| Formula | Symmetry | Case | Functional | Remark | Result |
|---|---|---|---|---|---|
| rubidium lithium magnesium oxide (RbLiMg3O4) | Cm | fixed RbLiCd3O4 cell | SevenNet-l3i5+D3(BJ) (machine-learned potential) | - | lowest zone-center optical phonon frequency (negative if imaginary) 58.55 1/cm |
| intermetallic NiAgAl | Cmcm | - | PET-OMat-S (machine-learned potential) | doubtful: this method may have relaxed the cell to another structure than the given one | lowest zone-center optical phonon frequency (negative if imaginary) 77.19 1/cm |
| hexagonal Mn3Ge | P63/mmc | -0.75% uniaxial strain along [0001] | MACE-MPA-0 (machine-learned potential) | - | lowest zone-center optical phonon frequency (negative if imaginary) 81.87 1/cm |
| CaBiS2Cl | C2/m | - | GGA-PBEsol | - | lowest zone-center optical phonon frequency (negative if imaginary) 35.47 1/cm; direction-averaged optical dielectric constant 6.068; mean long-wavelength refractive index 2.463 |
| ZrScSi2P2 | P4mm | fixed ScZrSi2As2 cell | r²SCAN | - | lowest zone-center optical phonon frequency (negative if imaginary) 84.01 1/cm |
| intermetallic Sr2RhGa | R3m | - | SevenNet-l3i5 (machine-learned potential) | - | lowest zone-center optical phonon frequency (negative if imaginary) 62.71 1/cm |
| hafnium cobalt nickel silicide (HfCoNiSi3) | R3m | P = 2 GPa | r²SCAN | - | lowest zone-center optical phonon frequency (negative if imaginary) 116.0 1/cm |
| Ga2CuIr2CoTi2 | P-4m2 | - | MACE-MPA-0 (machine-learned potential) | - | lowest zone-center optical phonon frequency (negative if imaginary) 53.06 1/cm |